Simulation summary

crystal  symmetry  functional  remark  result
GaTaP  P-62m  PBEsol  -  unit cell volume 138.1 Å³; number of formula units Z 3
Mg4Ca3  P63/m  PBEsol  -  unit cell volume 414.6 Å³; number of atoms in the cell 14
PHS2  Pna21  r2SCAN  -  unit cell volume (Z = 4) 343.2 Å³
C15 Rh2Y  -  vdW-DF-cx  -  unit cell volume 414.0 Å³; number of atoms in the cell 24; volume per atom 17.25 Å³
TiGe3C4  P3m1  rSCAN  -  unit cell volume 98.80 Å³; number of atoms in the cell 8
B4AlSb5  Imm2  PBE  -  unit cell volume 409.7 Å³; number of formula units Z 2; volume per atom 20.48 Å³
Ni2CaH2  I4/mmm  r2SCAN  -  unit cell volume (30 atoms) 344.1 Å³
MnK3O3Se  R3c  r2SCAN  -  unit cell volume (hexagonal axes, Z = 6) 1054 Å³
AlGe  F-43m  r2SCAN  -  unit cell volume (Z = 4) 192.4 Å³
β′-NiLiPO4  -  r2SCAN  -  unit cell volume 266.0 Å³; number of formula units Z 4
TiRhAuSn  F-43m  HISS  -  unit cell volume 266.2 Å³; number of atoms in the cell 16
Mo  P63/mmc  PBE  -  unit cell volume (2 atoms) 32.15 Å³
In5N2P3  Cm  r2SCAN  -  unit cell volume 429.1 Å³; number of atoms in the cell 20; volume per atom 21.46 Å³
S  P3221  PBEsol  doubtful  unit cell volume (3 atoms) 74.74 Å³; volume per atom 24.91 Å³
TiW2NiB3  C2/m  r2SCAN+rVV10  -  unit cell volume (28 atoms) 285.3 Å³
CuWGe24Si32P6  P1  r2SCAN  -  unit cell volume 1336 Å³; number of formula units Z 1